Computed values

According to r2SCAN, the strontium hafnium fluoride SrHfF₆ (space group P2₁/c, #14) has an abs(CQ) for Hf of 1417 MHz and a highest zero-field quadrupole resonance frequency of the Hf nuclei of 296 MHz.
According to r2SCAN, the barium strontium iridium oxide Ba₄SrIr₃O₁₂ (space group C2/m, #12) has a Fermi-level DOS including spin-orbit effects of 0.45 per eV per atom.
According to QSGW, gallium orthotantalate (GaTaO₄) (space group Cmmm, #65) (+3% strain along [100], no Poisson relaxation) has a calculated lowest direct band-gap energy E_dir of 4.555 eV.
According to r2SCAN+SOC, HgZnS2 (space group Pmn21) has an electron effective mass m* of 0.11 mₑ.
At the r2SCAN level, Mn₂NiPt₆ intermetallic (space group Fmmm, #69) shows a K0 of 217 GPa.
According to r2SCAN+rVV10, the random-alloy phase of AsSbTe₃ (space group R-3m, #166) has an alloy formation energy relative to the end members of 8.4 meV/atom, an interaction parameter of mixing Ω_mix of 0.084 eV per shared site, a calculated density of 6.23 g/cc and a V/V_Vegard − 1 of 1.1 %.
At the r2SCAN level, Co2SiP (space group P21/c) shows an ωp of 2.69 eV, a vF,rms of 4.32 ×10⁵ m/s, a ρ·λ of 31.0 ×10⁻¹⁶ Ω m², a minimum plasma energy ħω_p of 1.97 eV, a largest principal plasma frequency of 3.54 eV and a product of bulk resistivity and mean free path (ρ0λ) along the optimal axis of 19.4 ×10⁻¹⁶ Ω m².
At the PBEsol level, Ca1 O8 Te1 Zr2 (space group Cmmm, #65) ((001) in-plane biaxial strain of +3%, no out-of-plane cell relaxation) shows a lowest Γ-point phonon frequency excluding acoustic modes (imaginary reported as negative) of 87.63 cm^-1.